Within r2SCAN, Ni$_2$MgSc$_8$ in C2/m is found to have an energy above the ground-state hull of 38 meV atom⁻¹, an E$_{coh}$ of 4.09 eV/atom, a N(E$_F$) of 0.73 per eV per atom, a γ$_{bare}$ of 19.0 mJ/(mol K²) and a D$_{calc}$ of 3.45 g/cc.
PuCuSrO$_5$ in C2/c was studied in r2SCAN, where its energy above the ground-state hull equals 132 meV atom⁻¹, its E$_{coh}$ equals 5.22 eV/atom, its N(E$_F$) equals 0.06 per eV per atom, its γ$_{bare}$ equals 1.20 mJ/(mol K²), its D$_{calc}$ equals 6.60 g/cc and its SOC-corrected formation energy equals -2.393 eV/atom.
Bi$_5$Ba$_8$Se in I$\bar{4}$ was studied in r²SCAN+rVV10, where its energy above the ground-state hull equals 9 meV atom⁻¹, its E$_{coh}$ equals 3.72 eV/atom, its N(E$_F$) equals 0.64 per eV per atom, its γ$_{bare}$ equals 21.0 mJ/(mol K²), its D$_{calc}$ equals 6.40 g/cc and its SOC-corrected formation energy equals -1.356 eV/atom.
PdRuLaGe$_2$ in I$\bar{4}$m2 was studied in r2SCAN, where its energy above the ground-state hull equals 43 meV atom⁻¹, its E$_{coh}$ equals 5.19 eV/atom, its N(E$_F$) equals 0.48 per eV per atom, its γ$_{bare}$ equals 5.60 mJ/(mol K²) and its D$_{calc}$ equals 8.60 g/cc.
Within r2SCAN, Ir$_3$TiMg$_2$ in Cmmm is found to have an energy above the ground-state hull of 0.0 meV atom⁻¹, an E$_{coh}$ of 5.63 eV/atom, a N(E$_F$) of 0.27 per eV per atom, a γ$_{bare}$ of 3.78 mJ/(mol K²), a D$_{calc}$ of 12.71 g/cc and a SOC-corrected formation energy of -0.697 eV/atom.
Within r2SCAN, PdIr$_{15}$Fe$_4$ in P4/mmm is found to have an energy above the ground-state hull of 65 meV atom⁻¹, an E$_{coh}$ of 6.52 eV/atom, a N(E$_F$) of 0.93 per eV per atom, a γ$_{bare}$ of 44.0 mJ/(mol K²), a D$_{calc}$ of 19.2 g/cc and a SOC-corrected formation energy of -0.046 eV/atom.
Al$_2$Au$_4$MgSc in R$\bar{3}$m was studied in r2SCAN, where its energy above the ground-state hull equals 64 meV atom⁻¹, its E$_{coh}$ equals 3.92 eV/atom, its N(E$_F$) equals 0.37 per eV per atom, its γ$_{bare}$ equals 6.96 mJ/(mol K²), its D$_{calc}$ equals 11.03 g/cc and its SOC-corrected formation energy equals -0.619 eV/atom.
Al$_3$CuSc$_3$Ge$_2$ in P$\bar{6}$2m was studied in r2SCAN, where its energy above the ground-state hull equals 0.0 meV atom⁻¹, its E$_{coh}$ equals 4.52 eV/atom, its N(E$_F$) equals 0.43 per eV per atom, its γ$_{bare}$ equals 9.00 mJ/(mol K²) and its D$_{calc}$ equals 4.56 g/cc.
Hf5Ga2Bi in I4/mcm was studied in r2SCAN, where its energy above the ground-state hull equals 39 meV atom⁻¹, its E$_{coh}$ equals 5.36 eV/atom, its N(E$_F$) equals 0.82 per eV per atom, its γ$_{bare}$ equals 15.44 mJ/(mol K²), its D$_{calc}$ equals 12.63 g/cc and its SOC-corrected formation energy equals -0.380 eV/atom.
Cu$_4$IrZr$_5$ in P4/mmm was studied in r2SCAN, where its energy above the ground-state hull equals 80 meV atom⁻¹, its E$_{coh}$ equals 5.39 eV/atom, its N(E$_F$) equals 0.62 per eV per atom, its γ$_{bare}$ equals 14.6 mJ/(mol K²), its D$_{calc}$ equals 8.59 g/cc and its SOC-corrected formation energy equals -0.273 eV/atom.
Within r2SCAN, TaY$_2$C$_2$ in C2/c is found to have an energy above the ground-state hull of 0.0 meV atom⁻¹, an E$_{coh}$ of 6.85 eV/atom, a N(E$_F$) of 0.39 per eV per atom, a γ$_{bare}$ of 4.60 mJ/(mol K²), a D$_{calc}$ of 7.34 g/cc and a SOC-corrected formation energy of -0.567 eV/atom.
AlGa$_5$Co$_6$ in Cmmm was studied in r2SCAN, where its energy above the ground-state hull equals 0.0 meV atom⁻¹, its E$_{coh}$ equals 4.09 eV/atom, its N(E$_F$) equals 0.31 per eV per atom, its γ$_{bare}$ equals 8.8 mJ/(mol K²) and its D$_{calc}$ equals 8.71 g/cc.
Ru$_2$Sr$_2$GeSi in P4mm was studied in r2SCAN, where its energy above the ground-state hull equals 25 meV atom⁻¹, its E$_{coh}$ equals 4.71 eV/atom, its N(E$_F$) equals 0.26 per eV per atom, its γ$_{bare}$ equals 3.66 mJ/(mol K²) and its D$_{calc}$ equals 5.66 g/cc.
Within r2SCAN, Ga$_3$IrBa in P$\bar{1}$ is found to have an energy above the ground-state hull of 45 meV atom⁻¹, an E$_{coh}$ of 4.08 eV/atom, a N(E$_F$) of 0.21 per eV per atom, a γ$_{bare}$ of 2.40 mJ/(mol K²), a D$_{calc}$ of 7.41 g/cc and a SOC-corrected formation energy of -0.543 eV/atom.
ScPdZn3 in Pm-3m was studied in r2SCAN, where its energy above the ground-state hull equals 8 meV atom⁻¹, its E$_{coh}$ equals 3.00 eV/atom, its N(E$_F$) equals 0.51 per eV per atom, its γ$_{bare}$ equals 6.05 mJ/(mol K²) and its D$_{calc}$ equals 7.18 g/cc.
Pt$_9$CoNb$_2$ in P4/mmm was studied in r2SCAN, where its energy above the ground-state hull equals 16 meV atom⁻¹, its E$_{coh}$ equals 6.25 eV/atom, its N(E$_F$) equals 0.35 per eV per atom, its γ$_{bare}$ equals 9.8 mJ/(mol K²), its D$_{calc}$ equals 18.08 g/cc and its SOC-corrected formation energy equals -0.499 eV/atom.
Within r2SCAN, Au$_2$RhY in P4/mmm is found to have an energy above the ground-state hull of 0.0 meV atom⁻¹, an E$_{coh}$ of 4.82 eV/atom, a N(E$_F$) of 0.14 per eV per atom, a γ$_{bare}$ of 1.32 mJ/(mol K²), a D$_{calc}$ of 13.43 g/cc and a SOC-corrected formation energy of -0.732 eV/atom.
Within r2SCAN, Zn$_4$Cu$_8$La in I4/mmm is found to have an energy above the ground-state hull of 62 meV atom⁻¹, an E$_{coh}$ of 3.26 eV/atom, a N(E$_F$) of 0.42 per eV per atom, a γ$_{bare}$ of 12.7 mJ/(mol K²) and a D$_{calc}$ of 8.22 g/cc.
Within r2SCAN, Fe$_2$Ca$_2$Si$_2$N in C2/m is found to have an energy above the ground-state hull of 106 meV atom⁻¹, an E$_{coh}$ of 4.53 eV/atom, a N(E$_F$) of 0.36 per eV per atom, a γ$_{bare}$ of 5.95 mJ/(mol K²) and a D$_{calc}$ of 3.87 g/cc.
Al$_6$Cr in Cmcm was studied in r2SCAN, where its energy above the ground-state hull equals 80 meV atom⁻¹, its E$_{coh}$ equals 3.61 eV/atom, its N(E$_F$) equals 0.40 per eV per atom, its γ$_{bare}$ equals 6.51 mJ/(mol K²) and its D$_{calc}$ equals 3.23 g/cc.
Within r2SCAN, GaIn$_2$Mg$_9$ in P4/mmm is found to have an energy above the ground-state hull of 17 meV atom⁻¹, an E$_{coh}$ of 2.02 eV/atom, a N(E$_F$) of 0.40 per eV per atom, a γ$_{bare}$ of 11.3 mJ/(mol K²) and a D$_{calc}$ of 3.34 g/cc.
Ru$_2$Ti$_3$Zr in P4/mmm was studied in r2SCAN, where its energy above the ground-state hull equals 43 meV atom⁻¹, its E$_{coh}$ equals 5.92 eV/atom, its N(E$_F$) equals 0.63 per eV per atom, its γ$_{bare}$ equals 8.88 mJ/(mol K²) and its D$_{calc}$ equals 7.48 g/cc.
Within r²SCAN+rVV10, Ac$_2$GeTe in R$\bar{3}$m is found to have an energy above the ground-state hull of 0.0 meV atom⁻¹, an E$_{coh}$ of 5.01 eV/atom, a N(E$_F$) of 0.05 per eV per atom, a γ$_{bare}$ of 0.48 mJ/(mol K²), a D$_{calc}$ of 7.45 g/cc and a SOC-corrected formation energy of -1.445 eV/atom.
Within r2SCAN, Ga$_3$Pt$_4$NiSr$_2$ in P$\bar{4}$m2 is found to have an energy above the ground-state hull of 54 meV atom⁻¹, an E$_{coh}$ of 4.75 eV/atom, a N(E$_F$) of 0.47 per eV per atom, a γ$_{bare}$ of 11.0 mJ/(mol K²), a D$_{calc}$ of 10.69 g/cc and a SOC-corrected formation energy of -0.778 eV/atom.